First-principles data

compound & symmetry & case & experimental value & method & remark & result \\
\hline
Zr2Al & Amm2 & - & - & DFT-HSE06 & - & density of states within about 0.4 eV of the Fermi level 0.516 states/eV per atom \\
Nb4TeSe & Imma & - & - & r2SCAN+D3(BJ)-ATM & - & density of states within about 0.4 eV of the Fermi level 0.562 states/eV per atom; energy of mixing from Nb2Se and Nb2Te in the P4/nmm structure -1.266 meV/atom \\
Ba3Sr3Ca8 & P-1 & neutral Ca vacancy defect (next to 4 Ba, 6 Ca and 2 Sr), supercell of 28 atoms & - & DFT-HSE06 & - & density of states within about 0.4 eV of the Fermi level 1.068 states/eV per atom \\
MgCo2Zn3SnSi & P3m1 & 1/1 superlattice & - & SCAN & - & density of states within about 0.4 eV of the Fermi level 0.397 states/eV per atom \\
Ga7AlN5As3 & P3m1 & -4.5% equibiaxial strain in (0001), other strain components zero & - & DFT (LDA) & - & density of states within about 0.4 eV of the Fermi level 0.112 states/eV per atom \\
La2Ni2Zn & Immm & neutral Zn vacancy defect, supercell of 30 atoms & - & HSE12 & - & density of states within about 0.4 eV of the Fermi level 0.523 states/eV per atom \\
Ti3MoCuNi & I4/mmm & - & - & HSEsol & - & density of states within about 0.4 eV of the Fermi level 0.771 states/eV per atom \\
NbAg2 & P6/mmm & - & - & DFT-HSE06 & - & density of states within about 0.4 eV of the Fermi level 0.360 states/eV per atom; highest zone-centre vibration of the computed cell 221.6 cm⁻¹ \\
Ga & R-3m & - & - & DFT-HSE06 & - & density of states within about 0.4 eV of the Fermi level 0.171 states/eV per atom \\
9R-BaRuO3 & - & Ca replacing Ba (site 2 of 2), 1/6 substitution & - & DFT-r2SCAN & - & density of states within about 0.4 eV of the Fermi level 0.580 states/eV per atom \\
SrPt3 & R-3m & neutral Pt vacancy defect (site 3 of 3), supercell of 36 atoms & - & DFT-r2SCAN & - & density of states within about 0.4 eV of the Fermi level 0.547 states/eV per atom \\
L12 CoPt3 & - & collinear uudd ordering & CoPt3 (Cu3Au type, Pm-3m): ordered moment = 1.64 μB (for Co, atomically ordered) & DFT-PBEsol & - & density of states within about 0.4 eV of the Fermi level 1.494 states/eV per atom; largest spin moment on one atom 1.964 μB; energy relative to the parallel start 56.81 meV per Co atom \\
LaAg2Sn & P6_3/mmc & Pb replacing Sn, 1/8 substitution & - & DFT-HSE06 & - & density of states within about 0.4 eV of the Fermi level 0.528 states/eV per atom \\
NbWV2O8 & Cm & Cl replacing O (site 4 of 8), 1/24 substitution & - & r2SCAN+rVV10 & - & density of states within about 0.4 eV of the Fermi level 0.238 states/eV per atom; spin polarisation near the Fermi level 81.51 %; net spin moment of the cell 15.98 μB; largest spin moment on one atom 1.952 μB \\
Mg2Mn2SiGe & Imma & - & - & DFT-HSE06 & not the ground state & density of states within about 0.4 eV of the Fermi level 0.276 states/eV per atom; spin polarisation near the Fermi level -16.77 %; highest zone-centre vibration of the computed cell 314.8 cm⁻¹; largest spin moment on one atom 4.191 μB; energy of mixing from MgMnSi and MgMnGe in the P4/nmm structure 1.319 meV/atom \\
BaFe2C2 & I4/mmm & - & - & r2SCAN+rVV10 & - & density of states within about 0.4 eV of the Fermi level 0.708 states/eV per atom \\
Co6PtNi2Al3 & C2/m & - & - & DFT-PBEsol & - & density of states within about 0.4 eV of the Fermi level 1.122 states/eV per atom; spin polarisation near the Fermi level -52.87 %; largest spin moment on one atom 1.275 μB \\
NbFeIrAl & F-43m & neutral Nb vacancy defect, supercell of 32 atoms & - & DFT-PBEsol & - & density of states within about 0.4 eV of the Fermi level 0.545 states/eV per atom; spin polarisation near the Fermi level 46.03 %; net spin moment of the cell 2.804 μB; largest spin moment on one atom 0.568 μB \\
Pt7Ge3Si & P-6m2 & - & - & DFT-PBEsol & - & density of states within about 0.4 eV of the Fermi level 0.407 states/eV per atom \\
Ca2AuCu3Ge4 & P-4m2 & neutral Ca vacancy defect, supercell of 30 atoms & - & DFT (LDA) & - & density of states within about 0.4 eV of the Fermi level 0.425 states/eV per atom \\
MnCuIn2 & P4/mmm & - & - & BEEF-vdW & - & density of states within about 0.4 eV of the Fermi level 0.485 states/eV per atom; spin polarisation near the Fermi level -27.44 %; largest spin moment on one atom 3.397 μB; energy of mixing from MnIn and CuIn in the P4/mmm structure -22.47 meV/atom \\
gamma-MoC & P-6m2 & Zn substituting for Mo, 1 in 18 & - & DFT-PBEsol & - & density of states within about 0.4 eV of the Fermi level 0.295 states/eV per atom \\
La2PtPdP2 & P-6m2 & neutral La vacancy defect, supercell of 24 atoms & - & DFT-PBEsol & - & density of states within about 0.4 eV of the Fermi level 0.373 states/eV per atom \\
La4Ga2Al & R-3m & Sn replacing Ga, 1/8 substitution & - & r2SCAN+rVV10 & - & density of states within about 0.4 eV of the Fermi level 0.855 states/eV per atom \\